DFT results

Compound; Symmetry; Theory; Sb 5p orbital occupancy per atom; Centroid of the occupied Sb 5p PDOS (EF = 0) [eV]; O 2p orbital occupancy per atom; Centroid of the occupied O 2p PDOS (EF = 0) [eV]
tetragonal U2SbO2; I4/mmm; r²SCAN; 3.6; -2.30; 4.6; -5.98